With r2SCAN+U, we obtain for mullite-type YMn2O5 a volume of the conventional unit cell of 350.7 Å³, a number of atoms in the cell of 32 and a volume per atom of 10.96 Å³.
With r2SCAN, we obtain for Cs3TaS2Se2 (Fmm2) a unit cell volume of 1265 Å³, a number of formula units Z of 4 and a volume per atom of 39.52 Å³.
Calculations on Sc4Pt7Ga6 (R3m) with r2SCAN yield a volume of the conventional unit cell (hexagonal axes, Z = 3) of 876.7 Å³.
Calculations on Ba2SrGaO (P4/mmm) with SevenNet-l3i5 (machine-learned potential) yield a unit cell volume (Z = 1) of 158.7 Å³ and a volume per atom of 31.74 Å³.
Calculations on In4As3Bi (P-43m) with mBEEF yield a cell volume of 247.3 Å³, a number of formula units Z of 1 and a volume per atom of 30.91 Å³.
Calculations on Ba4MgZn3Ge4 (I-42m) with BEEF-vdW yield a conventional cell volume of 669.8 Å³, a number of formula units Z of 2 and a volume per atom of 27.91 Å³.
With HISS, we obtain for NbVIr10 (C2/m) a volume of the conventional unit cell (Z = 2) of 335.0 Å³.
Calculations on Ba4AsCl5 (Immm) with MACE-MPA-0 (machine-learned potential) yield a unit-cell volume of 745.5 Å³, a number of atoms in the cell of 20 and a volume per atom of 37.28 Å³.
With EAM (force field), we obtain for MoW6 (C2/m) a unit cell volume (Z = 2) of 222.1 Å³.
Calculations on RhAl3 (Pm-3m) with PBE yield a volume of the conventional unit cell of 58.16 Å³ and a number of formula units Z of 1.
With r2SCAN+U, we obtain for RbKCoO3 (Ama2) a volume of the unit cell of 453.8 Å³ and a number of atoms in the cell of 24.
Calculations on TaGe (P6_3/mmc) with PBE yield a unit cell volume (Z = 2) of 88.97 Å³.
Calculations on Ti3N4 (P2/c) with r2SCAN yield a unit cell volume of 148.5 Å³, a number of formula units Z of 2 and a volume per atom of 10.61 Å³.
Calculations on LaSn2 (Cmce) with PBEsol yield a volume of the unit cell of 682.3 Å³, a number of atoms in the cell of 24 and a volume per atom of 28.43 Å³.
With PET-OMat-S (machine-learned potential), we obtain for ZrZn3 (P63/mmc) a volume of the unit cell (Z = 2) of 131.9 Å³ and a volume per atom of 16.48 Å³.
With r2SCAN+rVV10, we obtain for SeBr3Cl (Pmn2_1) a volume of the unit cell of 316.4 Å³ and a number of formula units Z of 2.
With WC, we obtain for hexagonal InGaO3 (P63/mmc) a volume of the conventional unit cell (10 atoms) of 117.5 Å³.
With r2SCAN, we obtain for TaGeP (P4/nmm) a conventional cell volume (Z = 2) of 95.41 Å³ and a volume per atom of 15.90 Å³.
Calculations on LiBaP (P63/mmc) with r2SCAN yield a unit cell volume (6 atoms) of 154.1 Å³.
With LDA, we obtain for POF (P2_1) a unit cell volume (6 atoms) of 86.76 Å³ and a volume per atom of 14.46 Å³.
With r2SCAN+U, we obtain for NiCo2O2(BO3) (Pbam) a unit cell volume (36 atoms) of 326.5 Å³.
With PBE, we obtain for ordered Ge0.625Si0.375 (Cm) a conventional cell volume (16 atoms) of 359.9 Å³ and a volume per atom of 22.49 Å³.
Calculations on TaTe2 (Pa-3) with SevenNet-0 (machine-learned potential) yield a unit cell volume of 320.7 Å³ and a number of atoms in the cell of 12.
Calculations on Ca2Pt8P (P-6m2) with r2SCAN yield a unit cell volume (11 atoms) of 198.4 Å³.